Computed values

1. Na2AgTlCl6 (space group R3): r²SCAN conventional cell volume (hexagonal axes) 755.7 Å³, number of atoms in the cell 30, volume per atom 25.19 Å³
2. Sb2Si3S9 (space group P63/m): r²SCAN conventional cell volume 749.3 Å³, number of atoms in the cell 28
3. PbH2 (space group Pnma): GGA-PBEsol conventional cell volume 188.2 Å³, number of formula units Z 4, volume per atom 15.69 Å³
4. Nb2PtNi (space group Cmmm): HSE conventional cell volume (8 atoms) 119.9 Å³
5. Al2NP (space group P-6m2): PBE+D3(BJ) conventional cell volume 63.81 Å³, number of atoms in the cell 4
6. GdNi2Ge2 (space group I4/mmm): r²SCAN conventional cell volume (10 atoms) 161.2 Å³, volume per atom 16.12 Å³
7. LaNa3S3 (space group R-3): r²SCAN conventional cell volume (hexagonal axes, Z = 6) 1077 Å³
8. LiMnFeO4 (space group Imma): r2SCAN+rVV10 conventional cell volume (28 atoms) 265.2 Å³
9. LiS (space group P-1): rev-vdW-DF2 conventional cell volume 70.48 Å³, number of atoms in the cell 4, volume per atom 17.62 Å³
10. CaLaCo4As4 (space group P4/mmm): HSE conventional cell volume (10 atoms) 165.6 Å³
11. Cs2CaSi4 (space group Cmcm): r²SCAN conventional cell volume (Z = 4) 1064 Å³, volume per atom 38.01 Å³
12. MoFePt2 (space group P4/mmm): GGA-PBEsol conventional cell volume (Z = 1) 56.62 Å³